First-principles data

Compound  Space group  System  Method  Acceptor ionization energy (0/-1) [eV]  E_CBM - E(0/-1) [eV]
tetragonal CuGa3As2Se2  P-4m2, no. 115  point defect Mg_Ga, site 2f at 0.5 0.5 0.25  HSE06  0.05  0.92